Simulation summary

* tetragonal RuPdAs (space group P4/nmm): DFT-PBEsol density of states within about 0.2 eV of the Fermi level 1.235 states/eV per atom, Drude plasma energy (mean over directions) 3.817 eV, Drude plasma energy (in the basal plane) 4.107 eV, Drude plasma energy (along c) 3.158 eV, resistivity times mean free path, ρλ (mean over directions) 9.533 10⁻¹⁶ Ω m², resistivity times mean free path, ρλ (in the basal plane) 8.498 10⁻¹⁶ Ω m²
* orthorhombic Cu<sub>2</sub>In (space group Cmcm), at p = 8 GPa: MS-B86bl density of states within about 0.2 eV of the Fermi level 0.263 states/eV per atom
* orthorhombic AlCo (space group Pnma): DFT-HSE06 density of states within about 0.2 eV of the Fermi level 0.437 states/eV per atom
* tetragonal LiCa<sub>2</sub>RuO<sub>6</sub> (space group I4/m), +1.6% [110] uniaxial strain, lateral dimensions fixed: DFT-PBEsol density of states within about 0.2 eV of the Fermi level 0.453 states/eV per atom, spin polarisation near the Fermi level 43.24 %, largest spin moment on one atom 0.391 μB, energy relative to the unstrained cell 1.371 meV/atom, uniaxial stress, positive in tension 2.450 GPa
* La3NiIn3Ge2 (space group P-62m), (10-10) surface, 12.9 Å film: DFT-r2SCAN density of states within about 0.2 eV of the Fermi level 0.505 states/eV per atom
* Au5Si (space group C2/m): DFT-PBEsol density of states within about 0.2 eV of the Fermi level 0.285 states/eV per atom
* orthorhombic MoMnIrNi (space group Pmmm): r2SCAN-L (remark: doubtful) density of states within about 0.2 eV of the Fermi level 0.548 states/eV per atom, mean Fermi velocity 3.857 10⁵ m/s, spin polarisation near the Fermi level -21.98 %, largest spin moment on one atom 2.648 μB
* trigonal Sc<sub>2</sub>C (space group P-3m1): MS-PBEl density of states within about 0.2 eV of the Fermi level 0.784 states/eV per atom, mean Fermi velocity 2.167 10⁵ m/s
* tetragonal TbOF (space group P4/nmm), fixed ErOF cell: DFT-PBEsol density of states within about 0.2 eV of the Fermi level 2.199 states/eV per atom, spin polarisation near the Fermi level -99.92 %, largest spin moment on one atom 5.833 μB
* HfZrS3Te (space group Cm), -1.5% biaxial strain in the (100) plane: r2SCAN+SOC density of states within about 0.2 eV of the Fermi level 0.090 states/eV per atom
* NiCu2Al2 (space group Cm), (010) surface, 7.1 Å film: r2SCAN+rVV10 (remark: doubtful) density of states within about 0.2 eV of the Fermi level 0.330 states/eV per atom
* MnNi<sub>2</sub>Al<sub>3</sub>, (110) surface slab, thickness ~8 Å, Zn replacing the outermost Al atoms: DFT-HSE06 density of states within about 0.2 eV of the Fermi level 0.293 states/eV per atom, largest spin moment on one atom 4.155 μB
* monoclinic TiVS<sub>3</sub> (space group P2<sub>1</sub>/m): DFT-PBEsol density of states within about 0.2 eV of the Fermi level 0.579 states/eV per atom, shear modulus (Hill average) 61.48 GPa, Young's modulus (Hill average) 149.3 GPa, Poisson's ratio (Hill average) 0.214, longitudinal speed of sound in a polycrystal 6.396 km/s, transverse speed of sound in a polycrystal 3.857 km/s
* Ti2CAs (space group R-3m), (11-20) surface, 4.8 Å film: r2SCAN+SOC density of states within about 0.2 eV of the Fermi level 0.499 states/eV per atom
* TaPd5 (space group Cmmm): optB88-vdW density of states within about 0.2 eV of the Fermi level 0.523 states/eV per atom
* hexagonal ZrSe (space group P-62m): MS0 density of states within about 0.2 eV of the Fermi level 0.300 states/eV per atom